Simulation summary

When La4AuIn3 in P4/mmm, #123 is calculated with r2SCAN, the distance to the convex hull is 37 meV atom⁻¹, the cohesive energy is 3.98 eV atom⁻¹, the DOS at the Fermi level is 0.82 per eV per atom, the bare Sommerfeld coefficient is 15.44 mJ/(mol K²), the D_calc is 7.62 g/cm3 and the SOC-corrected formation energy is -0.690 eV atom⁻¹.

When ScTi2Ir9 in P4/mmm, #123 is calculated with r2SCAN, the distance to the convex hull is 7 meV atom⁻¹, the cohesive energy is 7.20 eV atom⁻¹, the DOS at the Fermi level is 0.90 per eV per atom, the bare Sommerfeld coefficient is 25.3 mJ/(mol K²), the D_calc is 17.81 g/cm3 and the SOC-corrected formation energy is -0.733 eV atom⁻¹.

We ran r2SCAN, harmonic on NiSi2 in Fm-3m and found that its upper edge divided by lower edge of the lowest-frequency gap in the r2SCAN phonon spectrum (set to 1 without a gap) is 1, its vibrational zero-point energy at the r²SCAN level is 52.7 meV atom⁻¹ and its entropy of lattice vibrations at 298 K at the r2SCAN level is 62.7 J/(mol K). When NiSi2 (Fm-3m) is measured, the standard entropy is 65.3 J/(mol K) (298 K).

We ran r2SCAN on FeTh2Se5 in C2/c, #15 and found that its 50 K vibrational entropy is 46.4 J/(mol K), its 100 K vibrational entropy is 129.6 J/(mol K), its 200 K vibrational entropy is 248.0 J/(mol K), its 298 K vibrational entropy is 324.0 J/(mol K), its 600 K vibrational entropy is 460.8 J/(mol K) and its 1000 K vibrational entropy is 562.4 J/(mol K).

We ran PBEsol+DMFT on CoGa2 in P4/mmm, #123 and found that its γ is 4.770 mJ/(mol K²).

When Ta2MnFe3 in P63/mmc is calculated with r2SCAN, quasi-harmonic to first order, at constant pressure, with the electrons' part, if any, the CP (r²SCAN, T = 300 K) is 142.8 J/(mol K).

We ran r2SCAN on K2SrV4O12 in P4/nbm, #125 and found that its 50 K vibrational entropy is 48 J/(mol K), its 100 K vibrational entropy is 142 J/(mol K), its 200 K vibrational entropy is 314 J/(mol K), its 298 K vibrational entropy is 445 J/(mol K), its 600 K vibrational entropy is 722 J/(mol K) and its 1000 K vibrational entropy is 950 J/(mol K).

When PdCu3Al2 in Fddd, #70 is calculated with r2SCAN, the distance to the convex hull is 58 meV atom⁻¹, the cohesive energy is 4.21 eV atom⁻¹, the DOS at the Fermi level is 0.27 per eV per atom, the bare Sommerfeld coefficient is 3.78 mJ/(mol K²) and the D_calc is 7.54 g/cm3.

When Ba2YbCu4O8 in Cmmm, #65 is calculated with r2SCAN, the distance to the convex hull is 0.0 meV atom⁻¹, the cohesive energy is 4.79 eV atom⁻¹, the DOS at the Fermi level is 0.16 per eV per atom, the bare Sommerfeld coefficient is 5.5 mJ/(mol K²) and the D_calc is 6.90 g/cm3.

We ran r2SCAN on LaScZn2 in P4/mmm and found that its distance to the convex hull is 26 meV atom⁻¹, its cohesive energy is 3.07 eV atom⁻¹, its DOS at the Fermi level is 0.80 per eV per atom, its bare Sommerfeld coefficient is 7.52 mJ/(mol K²) and its D_calc is 5.90 g/cm3.

We ran r2SCAN+rVV10 on CaCl2·2H2O in Pbcn, #60 and found that its 50 K vibrational entropy is 22.5 J/(mol K), its 100 K vibrational entropy is 64.8 J/(mol K), its 200 K vibrational entropy is 137.7 J/(mol K), its 298 K vibrational entropy is 192.6 J/(mol K), its 600 K vibrational entropy is 305.1 J/(mol K) and its 1000 K vibrational entropy is 396.9 J/(mol K).

When BaNiGe in Pnma is calculated with r2SCAN, the 50 K vibrational entropy is 20.1 J/(mol K), the 100 K vibrational entropy is 51.0 J/(mol K), the 200 K vibrational entropy is 93.9 J/(mol K), the 298 K vibrational entropy is 121.8 J/(mol K), the 600 K vibrational entropy is 172.8 J/(mol K) and the 1000 K vibrational entropy is 210.9 J/(mol K).

When KAg2IrCl6 in R-3 is calculated with r2SCAN+rVV10, the 50 K vibrational entropy is 75 J/(mol K), the 100 K vibrational entropy is 166 J/(mol K), the 200 K vibrational entropy is 302 J/(mol K), the 298 K vibrational entropy is 393 J/(mol K), the 600 K vibrational entropy is 562 J/(mol K) and the 1000 K vibrational entropy is 688 J/(mol K).

We ran r2SCAN, quasi-harmonic to first order, at constant pressure, with the electrons' part, if any on SrRh6B4 in P6/mmm, #191 and found that its CP (r²SCAN, T = 300 K) is 236 J/(mol K).

We ran r2SCAN+rVV10 on Ga3Bi2 in R-3c, #167 and found that its distance to the convex hull is 178 meV atom⁻¹, its cohesive energy is 2.66 eV atom⁻¹, its DOS at the Fermi level is 0.34 per eV per atom, its bare Sommerfeld coefficient is 4.00 mJ/(mol K²), its D_calc is 7.87 g/cm3 and its SOC-corrected formation energy is 0.196 eV atom⁻¹.

When RbTcI6 in C2/m, #12 is calculated with r2SCAN+rVV10, the distance to the convex hull is 92 meV atom⁻¹, the cohesive energy is 2.52 eV atom⁻¹, the DOS at the Fermi level is 0.36 per eV per atom, the bare Sommerfeld coefficient is 6.80 mJ/(mol K²), the D_calc is 4.71 g/cm3 and the SOC-corrected formation energy is -0.501 eV atom⁻¹.

We ran r2SCAN on Sr2NiSi3 in Pmm2, #25 and found that its distance to the convex hull is 23 meV atom⁻¹, its cohesive energy is 4.25 eV atom⁻¹, its DOS at the Fermi level is 0.35 per eV per atom, its bare Sommerfeld coefficient is 4.92 mJ/(mol K²) and its D_calc is 3.97 g/cm3.

When Sc3RhIr2 in P-3m1, #164 is calculated with r2SCAN, the distance to the convex hull is 1 meV atom⁻¹, the cohesive energy is 6.41 eV atom⁻¹, the DOS at the Fermi level is 0.26 per eV per atom, the bare Sommerfeld coefficient is 3.72 mJ/(mol K²), the D_calc is 10.4 g/cm3 and the SOC-corrected formation energy is -1.099 eV atom⁻¹.

We ran r2SCAN on 4H-SiC in P63mc, #186 (P = 5 GPa) and found that its entropy S at T = 298.15 K is 15.874 J/(mol K). In experiments on SiC (phase not stated) at ambient pressure, the standard entropy is 16.6 J/(mol K) (298 K).

We ran r2SCAN on Mg2Ag7Al2 in Imm2 and found that its distance to the convex hull is 56 meV atom⁻¹, its cohesive energy is 2.86 eV atom⁻¹, its DOS at the Fermi level is 0.21 per eV per atom, its bare Sommerfeld coefficient is 5.4 mJ/(mol K²) and its D_calc is 7.45 g/cm3.

When SrAg2AlSi in Imm2, #44 is calculated with r2SCAN, the distance to the convex hull is 42 meV atom⁻¹, the cohesive energy is 3.46 eV atom⁻¹, the DOS at the Fermi level is 0.39 per eV per atom, the bare Sommerfeld coefficient is 4.55 mJ/(mol K²) and the D_calc is 5.62 g/cm3.

We ran PBEsol+DMFT on NbCuTe2 in P21/m, #11 and found that its γ is 4.024 mJ/(mol K²).

We ran r2SCAN on YbZr4S8 in R-3m and found that its distance to the convex hull is 0.0 meV atom⁻¹, its cohesive energy is 5.67 eV atom⁻¹, its DOS at the Fermi level is 0.39 per eV per atom, its bare Sommerfeld coefficient is 11.8 mJ/(mol K²), its D_calc is 4.46 g/cm3 and its SOC-corrected formation energy is -1.951 eV atom⁻¹.

When TaMn in Pm-3m, #221 is calculated with PBEsol, the linear CTE α_avg (300 K) is 5.682 10⁻⁶/K, the mode-averaged Grüneisen parameter at T = 300 K is 1.602, the constant-pressure heat capacity at 300 K is 46.70 J/(mol K) and the entropy S at T = 298.15 K is 57.70 J/(mol K).

We ran PBEsol+DMFT on CoAuAl in F-43m (remark: not the ground state) and found that its γ is 14.961 mJ/(mol K²).

We ran r2SCAN on ScHfZr2As4 in P2/m and found that its distance to the convex hull is 41 meV atom⁻¹, its cohesive energy is 5.47 eV atom⁻¹, its DOS at the Fermi level is 0.43 per eV per atom, its bare Sommerfeld coefficient is 8.08 mJ/(mol K²), its D_calc is 7.27 g/cm3 and its SOC-corrected formation energy is -1.318 eV atom⁻¹.

When VCoGa in P63/mmc, #194 is calculated with r2SCAN, the distance to the convex hull is 113 meV atom⁻¹, the cohesive energy is 4.28 eV atom⁻¹, the DOS at the Fermi level is 0.60 per eV per atom, the bare Sommerfeld coefficient is 4.20 mJ/(mol K²) and the D_calc is 8.14 g/cm3.

When Zr4FeCu3 in Pmmm, #47 is calculated with PBEsol+DMFT, the γ is 21.912 mJ/(mol K²).

When Au14SnSb in Amm2 is calculated with r2SCAN, the distance to the convex hull is 52 meV atom⁻¹, the cohesive energy is 3.33 eV atom⁻¹, the DOS at the Fermi level is 0.31 per eV per atom, the bare Sommerfeld coefficient is 11.8 mJ/(mol K²), the D_calc is 16.1 g/cm3 and the SOC-corrected formation energy is 0.033 eV atom⁻¹.

When TiFeCoGa in F-43m, #216 is calculated with PBEsol, the lowest zone-centre optic mode frequency (negative when imaginary) is 246.6 1/cm, the linear CTE α_avg (300 K) is 8.451 10⁻⁶/K, the mode-averaged Grüneisen parameter at T = 300 K is 1.714, the constant-pressure heat capacity at 300 K is 91.48 J/(mol K) and the entropy S at T = 298.15 K is 98.52 J/(mol K).

We ran r2SCAN on Pt6TlSn in P4/mmm and found that its distance to the convex hull is 7 meV atom⁻¹, its cohesive energy is 5.17 eV atom⁻¹, its DOS at the Fermi level is 0.53 per eV per atom, its bare Sommerfeld coefficient is 10.00 mJ/(mol K²), its D_calc is 18.76 g/cm3 and its SOC-corrected formation energy is -0.207 eV atom⁻¹.

We ran r2SCAN on CoMnTe6 in R-3 and found that its distance to the convex hull is 143 meV atom⁻¹, its cohesive energy is 2.77 eV atom⁻¹, its DOS at the Fermi level is 0.41 per eV per atom, its bare Sommerfeld coefficient is 7.68 mJ/(mol K²), its D_calc is 6.93 g/cm3 and its SOC-corrected formation energy is -0.074 eV atom⁻¹.